Computed values

1. Y₆CN₂ (space group C2/m, #12): r2SCAN+rVV10 ωp 1.91 eV, Fermi-surface rms average of vF 2.50 ×10⁵ m/s, ρλ 35.3 ×10⁻¹⁶ Ω m², smallest principal plasma frequency 1.32 eV, largest principal plasma frequency 2.22 eV, ρ0λ along the best axis 26.9 ×10⁻¹⁶ Ω m²
2. Ga2SiTe (space group I-42d), temperature: 600, bands: hse06, carriers: holes, doping: 19: strained cells' levels (r2SCAN, without spin-orbit coupling) hole deformation potential 1.8 eV
3. Sr2Ni(SeO3)2Cl2 (space group P21/c): r2SCAN+U bulk modulus B 60 GPa
4. NbAuLi intermetallic (space group Cmme, #67): r2SCAN (remark: without LO-TO splitting) highest-frequency Γ mode without LO–TO splitting 350 cm-1
5. Ti4MoNi (space group P4/mmm): r2SCAN ΔHf -0.1 eV atom⁻¹
6. La₆BiAs₂Se₃ (space group C2/m, #12): r2SCAN+rVV10 C46 -10.9 GPa
7. zirconium titanium carbide ZrTi₃C₂ (space group P-3m1, #164): r2SCAN Vzz(Zr) -0.84 ×10²¹ V/m², Zr-site field-gradient asymmetry parameter 0.00, abs(CQ) for Zr 3.56 MHz, highest nuclear quadrupole resonance frequency of zirconium 1.07 MHz, Vzz(Ti) 1.75 ×10²¹ V/m², Ti-site field-gradient asymmetry parameter 0.49
8. CsMgMoCl6 (space group P312): r2SCAN+U+rVV10 magnetization 0.13 T
9. BaLa₆In intermetallic (space group P4/mmm, #123): r2SCAN highest magnetic moment on any atom 0.28 μ_B, magnetization 0.00 T, magnitude of the spin polarization at the Fermi level 0.00 %, energy change from FM to the most stable non-FM ordering -52.4 meV per magnetic atom
10. β1-Cu₃Al (space group Fm-3m, #225): r2SCAN D_calc 7.50 g/cm3, energy above the convex hull of competing phases 18 meV/atom, cohesive energy 4.00 eV atom⁻¹, DOS(EF) 0.26 per eV per atom
11. Ir₅Ga₄Al intermetallic (space group P4/mmm, #123): r2SCAN bulk modulus B 244 GPa
12. potassium tin arsenide K₃SnAs₃ (space group Cm, #8): r2SCAN+rVV10 calculated band gap with SOC 0.00 eV
13. SrCaZnGa intermetallic (space group Amm2, #38): r2SCAN Sr 4d PDOS at EF (states/eV/Sr atom) 0.86, Ca 3d PDOS at EF (states/eV/Ca atom) 0.51, Zn 3d PDOS at EF (states/eV/Zn atom) 0.009, Ga 4s PDOS at EF (states/eV/Ga atom) 0.016, Ga 4p PDOS at EF (states/eV/Ga atom) 0.96
14. potassium thorium chloride KThCl₅ (space group C2/c, #15): r2SCAN+rVV10 electron effective mass along [001] 5.9 m_e
15. C₉H₁₇Cl₄N₃O₅Pt (space group P-1, #2): r2SCAN+rVV10 2p orbital population per N atom (occupied states) 3.2, nitrogen 2p band centre (filled states only, valence band top at zero) -6.14 eV, 1s orbital population per H atom (occupied states) 0.6, hydrogen 1s band centre (filled states only, valence band top at zero) -5.79 eV, 5d orbital population per Pt atom (occupied states) 8.0, platinum 5d band centre (filled states only, valence band top at zero) -3.35 eV
16. PN₂H(010) slab (space group P2₁2₁2₁, #19), outermost layer H, subsurface N and N, from the bulk band edges: HSE06 surface ionization energy 8.2 eV
17. strontium aluminum nitride Sr₃AlN₃ (space group P6₃/m, #176), (0001) facet: r2SCAN surface energy σ 0.6 J/m^2
18. 2H-MoSe₂, point defect Se(Mo), growth conditions most conducive to defect formation: r2SCAN+rVV10 with HSE06 band edges (remark: further charges may be stable; The perfect crystal gains by a distortion that a defect or a carrier set off in another calculation, so it is probably unstable at 0 K, and these numbers are for the undistorted form) formation energy at the VBM for charge state +2 3.31 eV, formation energy at the VBM for charge state +1 3.09 eV, formation energy at the VBM for charge state 0 2.99 eV, formation energy at the VBM for charge state -1 3.73 eV, formation energy at the VBM for charge state -2 5.09 eV
19. Sc₃AsTe (space group P2₁/m, #11): r2SCAN+rVV10 Ep,mid/Ep,max of the three principal plasma energies 0.81, total solar absorptance of a smooth, flat surface 57 %, T_vis (daylight, 10 nm thick film) 46 %, plasmonic quality factor −ε1/ε2 at 633 nm 0.00, R at 633 nm 39 %, ΔR between polarizations at 633 nm 10 points
20. V4Co5As5 (space group I-4): r2SCAN ΔHf -0.4 eV atom⁻¹
21. Cu₂ZnGeSe₂S₂ (space group Pmn2₁, #31), holes: HSE06+SOC S (600 K, doping 1e+18 cm⁻³) 568 uV/K, S (600 K, doping 1e+19 cm⁻³) 373 uV/K, S (600 K, doping 1e+20 cm⁻³) 196 uV/K, S (600 K, doping 1e+21 cm⁻³) 93 uV/K
22. CsBeSi₃P₅ (space group C2/c, #15): r2SCAN+rVV10 calculated band gap 1.1 eV
23. Cs₃Ag₂Cl₃Br₂(100) slab (space group I4/mmm, #139), 7.7 Å slab: BEEF-vdW surface ionization energy 5.3 eV
24. Sn₂SiS₄ (space group P-1, #2), NSP calculation: r2SCAN+rVV10 calculated minimum direct band gap 2.09 eV; vs measured: Sn2SiS4 (monoclinic, P21/c): band gap 2.0 eV